Simulation summary

formula	space group	case	theory	remark	result
CdMgSeTe	#160	-	OFR2	-	mean electron mass 0.14 m_e
Pb<sub>0.5</sub>Sr<sub>0.5</sub>HfO<sub>3</sub>/BaSnO<sub>3</sub> heterojunction, pseudomorphic on BaSnO<sub>3</sub>(001)	-	-	a dielectric-dependent hybrid + SOC	this method failed a lab check: barrier for electrons	electron barrier from the first layer into the second -2.47 eV
Cu<sub>2</sub>CsICl<sub>2</sub>	#11	-	r²SCAN+rVV10	-	electron density of states mass 0.42 m_e; effective density of conduction states at 300 K 6.7e+18 per cm³; distance to the next conduction band 0.98 eV; hole mass 4.3 m_e; hole density of states mass 4.4 m_e; effective density of valence states at 300 K 2.3e+20 per cm³
Ca3MgP	P21/m	-	r²SCAN+rVV10	-	bulk modulus 32 GPa
PbMnSe<sub>2</sub>O<sub>8</sub>	#155	-	r²SCAN+U	-	energy above hull 95 meV/atom; density 5.59 g/cm³; formation energy with spin-orbit coupling -1.126 eV/atom
KBiSn<sub>2</sub>Br<sub>8</sub> (potassium bismuth tin bromide)	#10	-	r²SCAN shifted to the HSE06 gap + SOC	-	calculated onset above band gap 0.29 eV; onset of direct absorption at 10 per μm 2.16 eV; direct absorption at 589 nm 7.0 per μm; efficiency of an ideal solar cell 0.5 μm thick by direct absorption 19.4 %
InNbB2O6	Pmn21	holes	r²SCAN + SOC	-	Seebeck coefficient at 900 K (doping 1e+18 per cm³) 744 μV/K; Seebeck coefficient at 900 K (doping 1e+19 per cm³) 546 μV/K; Seebeck coefficient at 900 K (doping 1e+20 per cm³) 349 μV/K; Seebeck coefficient at 900 K (doping 1e+21 per cm³) 166 μV/K
SrAg<sub>2</sub>InF<sub>8</sub> (strontium silver indium fluoride)	#2	-	DFT-r2SCAN	-	elastic constant (C11) 56.3 GPa; elastic constant (C12) 43.4 GPa; elastic constant (C13) 51.6 GPa; elastic constant (C22) 121 GPa; elastic constant (C23) 54.3 GPa; elastic constant (C33) 133 GPa
Hf<sub>4</sub>PtGa<sub>3</sub> intermetallic	#25	-	DFT-r2SCAN	-	mean Bader basin volume (Hf) 15.4 Å³; mean Bader basin volume (Pt) 26.0 Å³; mean Bader basin volume (Ga) 20.6 Å³
Sr3Te2S	P-3m1	-	r²SCAN+rVV10	-	energy above hull 37 meV/atom; cohesive energy 4.47 eV/atom; density 4.54 g/cm³; formation energy with spin-orbit coupling -2.147 eV/atom
Mg<sub>4</sub>CdS<sub>5</sub> (magnesium cadmium sulfide)	#156	-	DFT-r2SCAN	signs depend on the cell's orientation	second-harmonic coefficient (d22) -1.41 pm/V; second-harmonic coefficient (d31) 1.29 pm/V; second-harmonic coefficient (d33) -1.00 pm/V
BaPt<sub>2</sub>S<sub>4</sub> (barium platinum sulfide)	#11	-	DFT-r2SCAN	-	hole mass (at 4° from the normal to the bc plane) 1.2 m_e; hole mass (along b) 1.4 m_e; hole mass (at 4° from c) 1.9 m_e
Y3Mg8	R-3m	-	DFT-r2SCAN	-	permittivity at 633 nm (ε1) -5.5; permittivity at 633 nm (ε2) 20
Na<sub>17</sub>Al<sub>5</sub>O<sub>16</sub> (sodium aluminum oxide)	#8	-	DFT-r2SCAN	-	elastic constant (C11) 116 GPa; elastic constant (C12) 34.7 GPa; elastic constant (C13) 38.2 GPa; elastic constant (C22) 132 GPa; elastic constant (C23) 43.6 GPa; elastic constant (C33) 118 GPa
Co<sub>4</sub>Sc<sub>3</sub>LaGe<sub>2</sub>Si<sub>2</sub>	#107	-2% equibiaxial strain in (001)	DFT-r2SCAN	-	energy relative to the unstrained cell 7.456 meV/atom; mean in-plane stress, positive in tension -3.947 GPa
Ba<sub>2</sub>AgZn<sub>3</sub>Ga<sub>4</sub> intermetallic	#115	-	DFT-r2SCAN	-	bulk modulus 53 GPa
ScGa<sub>2</sub>AlO<sub>6</sub> (scandium gallium aluminum oxide)	#15	temp. 600 K	DFT-r2SCAN	-	median free path (heat carriers) 38 nm; median speed (heat carriers) 4.0 km/s; median lifetime (heat carriers) 8.5 ps
K<sub>2</sub>PF<sub>6</sub>Br	#12	-	DFT-r2SCAN	-	distance to the next valence band 0.00 eV
Sr2FeMoO6	C2/m	-	r²SCAN+U	-	calculated whole band gap of the insulating spin 2.94 eV
C2/c CaAl4O7(11-1) on C2 BaTi2O5(001)	-	-	r²SCAN+rVV10	-	shortest distance across 1.79 Å
Ba<sub>2</sub>SeS	#166	temp. 600 K	r²SCAN+rVV10	-	median free path (heat carriers) 16 nm; median speed (heat carriers) 1.9 km/s; median lifetime (heat carriers) 8.2 ps
P63/mmc Pt2B(10-10) on Pm-3m PbTiO3(100)	-	-	r²SCAN+rVV10 with HSE06 band edges	this method failed a lab check: a barrier's change between two metals on one substrate	electron barrier 1.09 eV; hole barrier 1.62 eV
CuInS<sub>2</sub>(101) covered by AgGaS<sub>2</sub>(101)	-	-	r²SCAN+rVV10	-	work of separation 1.29 J/m²; shortest distance across 2.30 Å; interface dipole 0.18 eV
Cr<sub>2</sub>MnRu intermetallic	#47	-	DFT-r2SCAN	-	field gradient Vzz (Mn) 2.63 ×10²¹ V/m²; field gradient's asymmetry (Mn) 0.72; quadrupole coupling size (Mn) 21.0 MHz; highest NQR line (Mn) 5.82 MHz; field gradient Vzz (Ru) -1.80 ×10²¹ V/m²; field gradient's asymmetry (Ru) 0.72
CuMnCrO<sub>4</sub> (copper manganese chromium oxide)	#74	(001) face, terminated by 2 O over 2 Cr, from the bulk band edges	DFT-r2SCAN	-	surface ionization energy 4.84 eV
SrIrAl2	R-3m	-	DFT-r2SCAN	-	unscreened plasma energy of free electrons 4.64 eV; least unscreened plasma energy over polarisations 1.08 eV; lowest plasmon 3.81 eV; interband onset 0.59 eV; width of clear window above plasmon 0.00 eV; plasmonic quality −ε1/ε2 at 633 nm 0.47
LiTiO(PO4)	Pnma	-	DFT-r2SCAN	-	electron mass (along b) 8.9 m_e; electron mass (along c) 18 m_e; electron mass (along a) 19 m_e
Ba4Sm2Cu2O9	P-4n2	-	DFT-r2SCAN	-	density 6.81 g/cm³
HfNiGe (hafnium nickel germanide)	#62	-	DFT (LDA)	-	density of states within about 0.4 eV of the Fermi level 0.384 states/eV per atom
Pa2AgAl3	P63/mmc	-	DFT-r2SCAN	-	calculated band gap with spin-orbit coupling 0.00 eV
WFePd<sub>6</sub> intermetallic	#123	-	DFT-r2SCAN	-	states at the Fermi level 0.50 per eV per atom
double perovskite YBa<sub>2</sub>SbO<sub>6</sub>	#225	magnesium replacing yttrium, under the most favorable growth conditions for the defect	r²SCAN with HSE06 band edges	-	formation energy with Fermi level in mid gap -1.04 eV